| Formula | Symmetry | Method | Remark | Result |
|---|---|---|---|---|
| Zr3Al3Si2C4 | P-3m1 | DFT-HSE06 | - | unit-cell volume 162.8 Å³; number of atoms in the cell 12; volume per atom 13.56 Å³ |
| wurtzite GaSb | - | DFT-PBEsol | - | unit-cell volume (Z = 2) 114.0 Å³; volume per atom 28.51 Å³ |
| Be1 Co3 Si4 | #123 | DFT-PBEsol | - | unit-cell volume 90.40 Å³; number of formula units Z 1 |
| S | #55 | rev-vdW-DF2 | - | unit-cell volume 82.49 Å³; number of atoms in the cell 4 |
| Cr4 Ta1 Ti1 | #216 | DFT-PBEsol | - | unit-cell volume (Z = 4) 317.1 Å³ |
| rhombohedral perovskite LaGaO$_3$ | - | DFT-r2SCAN | - | unit-cell volume (hexagonal axes) 353.7 Å³; number of formula units Z 6; volume per atom 11.79 Å³ |
| γ-InSe | R3m | rVV10 | - | unit-cell volume (hexagonal axes, 12 atoms) 367.7 Å³ |
| Mo1 Re1 S8 W2 | #156 | PBE+D3(BJ) | - | unit-cell volume 206.4 Å³; number of atoms in the cell 12; volume per atom 17.20 Å³ |
| hcp Cu | P63/mmc | DFT-r2SCAN | - | unit-cell volume 23.20 Å³; number of atoms in the cell 2 |
| Pd2 Zr1 | #139 | DFT-r2SCAN | - | unit-cell volume (Z = 2) 103.1 Å³; volume per atom 17.18 Å³ |
| Bi4 O7 | #2 | DFT-r2SCAN | - | unit-cell volume 343.9 Å³; number of atoms in the cell 22 |
| In9 Sc2 Sr3 | #71 | DFT-r2SCAN | - | unit-cell volume 773.6 Å³; number of atoms in the cell 28 |
| Nb3 Sc4 Se1 | #65 | DFT-PBEsol | - | unit-cell volume 324.6 Å³; number of atoms in the cell 16 |
| Nb1 W1 | #65 | DFT (LDA) | - | unit-cell volume (Z = 2) 64.66 Å³ |
| Bi1 Ge2 S5 Sb1 | #160 | rev-vdW-DF2 | - | unit-cell volume (hexagonal axes) 631.4 Å³; number of formula units Z 3; volume per atom 23.39 Å³ |
| As1 P3 Pd4 Tb2 | #99 | DFT-r2SCAN | - | unit-cell volume (10 atoms) 169.8 Å³ |
| Hf1 Ir1 Si1 | #189 | MACE-MPA-0 (machine-learned potential) | - | unit-cell volume 142.5 Å³; number of atoms in the cell 9; volume per atom 15.83 Å³ |
| Pt1 Te2 | #164 | vdW-DF2 | doubtful: it relaxed to a cell whose proportions differ from the given one's by over 8% | unit-cell volume (Z = 1) 92.96 Å³; volume per atom 30.99 Å³ |
| Ca2La6YNi3N9 | C2/m | DFT-r2SCAN | - | unit-cell volume (42 atoms) 705.2 Å³ |
| La1 O4 Y1 | #11 | DFT-r2SCAN | - | unit-cell volume (Z = 2) 169.8 Å³; volume per atom 14.15 Å³ |
| InAu2Sb | P4/mmm | DFT (LDA) | - | unit-cell volume 87.89 Å³; number of atoms in the cell 4; volume per atom 21.97 Å³ |
| Cl5 Cs2 Tl1 | #107 | DFT-PBEsol | - | unit-cell volume (Z = 2) 570.2 Å³ |
| Ag1 Ga2 Ta1 | #69 | MACE-MPA-0 (machine-learned potential) | - | unit-cell volume (Z = 4) 270.0 Å³ |
| Au3 Ga1 In3 Sb1 | #160 | DFT-PBE | - | unit-cell volume (hexagonal axes, 24 atoms) 573.2 Å³; volume per atom 23.88 Å³ |
| Ca2 Ir1 Ni1 O6 | #87 | SevenNet-0 (machine-learned potential) | - | unit-cell volume 235.7 Å³; number of formula units Z 2 |
| K2 La1 Te4 Y1 | #12 | DFT-PBE | - | unit-cell volume (Z = 2) 608.5 Å³ |
| C1 In1 Ta1 W1 | #187 | HSE03 | - | unit-cell volume (8 atoms) 120.7 Å³ |
| Ba1 Li1 Mg1 O12 P2 S1 Tl1 | #147 | r2SCAN+rVV10 | - | unit-cell volume (Z = 2) 462.5 Å³ |
| Ca3 Ga2 Ir2 | #57 | DFT-r2SCAN | - | unit-cell volume (28 atoms) 616.0 Å³ |
| Ga3AlP3Sb | Amm2 | PET-MAD-S 1.6 (machine-learned potential) | - | unit-cell volume 358.4 Å³; number of formula units Z 2 |
| C3 Ta4 V2 | #156 | DFT-PBEsol | - | unit-cell volume 114.1 Å³; number of formula units Z 1; volume per atom 12.67 Å³ |
| Ba1 O2 Zn1 | #63 | WC | - | unit-cell volume (16 atoms) 244.5 Å³; volume per atom 15.28 Å³ |